GGA-PBEsol predicts that ordered Sc₀.₂In₀.₆Ga₀.₂N (R3m) (-2.25% isotropic strain within the (0001) plane) (remark: without LO-TO splitting) has an ω_max(Γ) of 692 1/cm. r2SCAN meta-GGA gives TmCo₂B₂C (I4/mmm) a L* value of 81, a color coordinate a* of -2, a CIELAB b* of 5 and a CIELAB chroma C* of 5. LC-ωPBE gives cobalt arsenide (CoAs₂) (P2₁/c) a calculated minimum direct energy gap of 3.883 eV. As measured, it has a band gap of 0.35 eV (thermal gap, approximate). r2SCAN meta-GGA predicts that Sr₂ScPt₄Sn₃ intermetallic (P4̄m2) has a density of states at the Fermi level with spin-orbit coupling of 0.51 per eV per atom. r2SCAN meta-GGA gives P substituting for Hf (PHf) in melt-quenched amorphous hafnium-oxygen (33.3 at.% Hf and 66.7 at.% O) (site-to-site average) (remark: the same calculation in HSE06 failed its lab check; a learned potential made the glass) a transition level ε(+1/0) measured from the VBM of 3.71 eV, a transition level ε(0/−1) measured from the VBM of 1.92 eV and a transition level ε(+1/−1) measured from the VBM of 2.81 eV. r²SCAN+rVV10 shifted to the HSE06 gap gives cesium scandium zirconium selenide (Cs₂Sc₂ZrSe₆) (C2/m) a refractive index along c* at a wavelength of 589 nm of 2.50, a refractive index n_b at 589 nm of 2.94 and a n_a(589 nm) of 2.94. r2SCAN meta-GGA gives a (011̄5)-oriented surface of Mg₃Rh₄Pb intermetallic (R3̄m) a surface energy γ of 1.71 J/m². r2SCAN meta-GGA predicts that Sr₂NiCu₃ intermetallic (Fmmm) has an enthalpy of formation of 0.01 eV atom⁻¹.